rhombohedral IMgSbSr [R-3m]
functional: r2SCAN+rVV10
mean electron mass: 0.38 electron masses

α-nickel monosulfide [P63/mmc]
functional: HSE06+D3
remark: D3 may have made this false
elastic constant C33: 208 GPa
elastic constant C44: 54.2 GPa
elastic constant C66: 59.7 GPa